First-principles data

Crystal & Space group & Functional & Cell volume (16 atoms) [Å³] \\
\hline
RhPt2Cu4Ni & I4/mmm & r2SCAN & 203.7 \\